- Na2MnN2 (Ibam): r2SCAN field gradient Vzz (Na) 1.85 ×10²¹ V/m², field gradient's asymmetry (Na) 0.64, quadrupole coupling size (Na) 4.65 MHz, highest NQR line (Na) 2.48 MHz, field gradient Vzz (Mn) -1.59 ×10²¹ V/m², field gradient's asymmetry (Mn) 0.62
- monoclinic Ta-Ga compound Ta₁₁Ga₄ (#10): r2SCAN formation energy -0.21 eV per atom
- rhombohedral HInS₂ (#160): MACE-MPA-0 (machine-learned potential) volume 21.8 Å³ per atom
- orthorhombic zirconium tantalum carbide (ZrTa₃C₄) (#47), Sc_Zr, on 1 of 4 sublattice sites: r2SCAN density of states within about 0.4 eV of the Fermi level 0.300 states/eV per atom
- 2H-MoSe2 (P63/mmc), Mo vacancy: r²SCAN+rVV10 with HSE06 band edges (remark: The perfect crystal gains by a distortion that a defect or a carrier set off in another calculation, so it is probably unstable at 0 K, and these numbers are for the undistorted form) unpaired electrons (charge +1) 3, unpaired electrons (charge 0) 2, unpaired electrons (charge -1) 3, unpaired electrons (charge -2) 2, unpaired electrons (charge -3) 1
- PbThI6 (P-31c), at 300 K: r²SCAN+rVV10 lattice thermal conductivity (a) 0.32 W/(m K), lattice thermal conductivity (b) 0.32 W/(m K), lattice thermal conductivity (c) 0.43 W/(m K)
- orthorhombic mercury beryllium telluride (HgBeTe₂) (#33), (210) facet: r²SCAN+rVV10 surface energy 0.34 J/m²
- tetragonal MgF₂(100)/cubic TlCl(110) heterojunction, fit 2: r²SCAN+rVV10 with HSE06 band edges valence offset (film less substrate) -4.28 eV, conduction offset (film less substrate) 3.08 eV